When amorphous GeTeSe (atomic ratio Ge:Te:Se = 50:21:29) is calculated with r²SCAN with HSE06's shift (remark: a learned potential made the glass), the refractive index at 1550 nm is 4.111.
When amorphous GeSbTe (atomic ratio Ge:Sb:Te = 7:38:55) is calculated with r²SCAN with HSE06's shift (remark: a learned potential made the glass), the refractive index at 1550 nm is 5.161.
When amorphous GeAsSe (atomic ratio Ge:As:Se = 29:38:33) is calculated with r²SCAN with HSE06's shift (remark: a learned potential made the glass), the refractive index at 1550 nm is 3.587.
We ran r²SCAN with HSE06's shift on amorphous Ge31Sb24Se45 (remark: a learned potential made the glass) and found that its refractive index at 1550 nm is 3.854.
We ran r²SCAN with HSE06's shift on amorphous GeAsSbSe (atomic ratio Ge:As:Sb:Se = 7:18:30:45) (remark: a learned potential made the glass) and found that its refractive index at 1550 nm is 3.533.
We ran r²SCAN with HSE06's shift on amorphous Ga9Se91 and found that its refractive index at 1550 nm is 2.642.
We ran r²SCAN with HSE06's shift on amorphous GeSe (atomic ratio Ge:Se = 45:55) (remark: a learned potential made the glass) and found that its refractive index at 1550 nm is 3.099.
When amorphous SnSbSe (atomic ratio Sn:Sb:Se = 6:59:35) is calculated with r²SCAN with HSE06's shift (remark: a learned potential made the glass), the refractive index at 1550 nm is 5.142.